## ordered Mg0.25Hg0.75Te in P-43m, #215
HSE06 with spin–orbit coupling results
intrinsic electrical conductivity divided by the relaxation time at room temperature: 0.00012 ×10¹⁸ per Ω m s
intrinsic electrical conductivity divided by the relaxation time at 600 K: 0.031 ×10¹⁸ per Ω m s
intrinsic electrical conductivity divided by the relaxation time at 900 K: 0.24 ×10¹⁸ per Ω m s

## AuNiMg4La2 in Amm2, #38
DFT-r2SCAN results
C44: 25.0 GPa
C55: 30.4 GPa
C66: 47.1 GPa

## GaAl2NP2 in Imm2, at 4.5 GPa
DFT-HSE06 results
theoretical E_g (direct): 1.336 eV

## In3PdBa in Cmcm, #63
DFT-r2SCAN results
indium 5p occupation number per atom: 2.2
DOS-weighted average of E − E_F over occupied In 5p states: -2.42 eV

## NaWO6P in P21/c, #14
DFT-r2SCAN results
conduction-band effective mass: 8.20 mₑ

## C8H5Br3FNO in P-1
r²SCAN+rVV10 results
magnitude of e²qQ/h at the N site: 3.57 MHz
highest pure quadrupole resonance frequency of nitrogen: 3.01 MHz
electric field gradient V_zz at F: 27.2 ×10²¹ V/m²
electric field gradient asymmetry η at the fluorine nucleus: 0.12

## Ti2ZnCaO6 in C2/c, #15
DFT-r2SCAN results
maximum phonon frequency: 891 1/cm
highest long-wavelength LO phonon frequency ω_LO: 891 1/cm
average phonon wavenumber: 368 1/cm
first-moment Debye temperature: 706 K
widest phononic band gap: 53 1/cm
E_ZPE: 68.5 meV atom⁻¹

## beta-Si3N4 in P63/m, #176, S-on-N substitution, crystallographic site 2c: x/a = 1/3, y/b = 2/3, z/c = 0.25
DD-RSH-CAM results
(1+/1-) CTL above the VBM: 4.70 eV
(1+/1-) CTL below the CBM: 2.22 eV

## Pd5Zn in C2/m
HISS results
DOS near E_F (about ±0.4 eV): 0.694 states/eV per atom

## Sn3BaO4 in P-62c, #190
DFT-r2SCAN results
avg. Bader vol. (Ba): 24.1 Å3
avg. Bader vol. (Sn): 24.8 Å3
avg. Bader vol. (O): 14.4 Å3

## RhCo3 in Pmm2, #25
DFT-r2SCAN results
net magnetization: 1.6 μB/atom

## ordered Sn0.5Ge0.5Se2 in P2/m, #10, two-dimensional (2D) nanosheet, 1L
r²SCAN+D3(BJ) results
surface ionization energy: 6.1 eV

## Ta2Nb5Ga in I4/mmm
DFT-r2SCAN results
width of the hyperbolic frequency range: 0.00 eV
average interband ε₂ between 800 and 2500 nm: 59

## (01-11)-oriented TiK2F6 surface in P-3m1, #164, terminated by 2 F, with F beneath
DFT-r2SCAN results
Δz of surface F (positive away from the slab center): -0.02 Å

## monolayer BiOI on RhTe2
r²SCAN+rVV10 with HSE06 band edges results
remark: this method failed a lab check: a barrier's change between two contacts, against spectra
p-type barrier height: 1.85 eV

## Ba4Cu2AsP in P2/m
DFT-PBEsol results
frequency of the lowest Γ-point optical mode (negative values denote imaginary frequencies): 20.57 1/cm

## TiZr3Ba4O12 in I4mm, #107
DFT-HSE06 results
E_form: -3.4 eV per atom

## Sc4CoTe in P21/m
DFT-r2SCAN results
average volume per atom: 21 Å³/atom

## CrV2Ge in P42/mmc, #131
DFT-r2SCAN results
bulk elastic modulus: 159 GPa

## Al10ZnO16 in R3m, #160, Zn antisite on the Al site, Wyckoff position 3a at (0, 0, 0.62), chemical potentials most favourable to the defect
r²SCAN with HSE06 band edges results
remark: further charges may be stable
formation energy in the 0 charge state with the Fermi level at the valence band maximum: 1.06 eV
formation energy in the -1 charge state with the Fermi level at the valence band maximum: 2.35 eV

## ordered In0.5Al0.5Sb in P-4m2, #115, H interstitial defect
r²SCAN+rVV10 with HSE06 band edges results
(1+/1-) CTL above the VBM: 0.42 eV
(1+/1-) CTL below the CBM: 0.84 eV

## AsPO5 in P212121
DFT-r2SCAN results
C11: 289 GPa
C12: 66.3 GPa
C13: 90.3 GPa
C22: 128 GPa
C23: 101 GPa
C33: 207 GPa

## (010)-oriented Eu2CoS2O14Te2 surface in P-1, #2, terminated by 2 O, with O beneath
DFT-r2SCAN results
Δz of surface O (positive away from the slab center): -0.03 Å

## Mg2EuSb2 in P-3m1, #164
r²SCAN+rVV10 results
energy above the hull (EAH): 0.0 meV atom⁻¹
E_coh: 3.23 eV per atom
theoretical density: 5.07 g/cm3
formation energy with SOC: -0.908 eV per atom

## (101)-oriented C3H4KN3OS3 surface in P-1, #2, KH-terminated, with 2 O, S, H and KC6H6N5S2 beneath
r²SCAN+rVV10 results
isotropic part of the surface stress tensor (positive for tension): 0.0 N/m

## ZnTiWP3O12 in R3c, #161
r²SCAN+U results
net magnetization: 0.2 μB/atom

## PdCu2K2Cl6 in C2/m, #12
r²SCAN+rVV10 results
energy spacing of the two uppermost valence bands: 0.02 eV

## KNiPaO4 in Imma
DFT-HSE06 results
theoretical minimum vertical gap between the valence and conduction bands: 4.58 eV
theoretical band gap with SOC: 4.32 eV

## BiPtSr in Pnma, #62
r²SCAN+rVV10 results
N(E_F) including spin-orbit coupling: 0.49 per eV per atom

## SrPtGa in P-6m2, Cd substituting for Ga, 1 in 8
SCAN results
remark: doubtful: it includes the strain energy of another functional's geometry
ΔE_sub: 0.8 eV

## BeHgS2 in Cm, #8
DFT-PBEsol results
harmonic average of the effective mass of holes over crystal directions: 0.377 mₑ
G_Hill: 32.59 GPa
aggregate Young's modulus Y (VRH): 85.38 GPa
ν (Hill average): 0.310
v_L (polycrystal): 4.434 km s⁻¹

## AuCa2Sb in Fm-3m, #225, small hole polaron
r²SCAN+rVV10 results
remark: no self-trapped carrier was found
trapping energy E_trap: 0.00 eV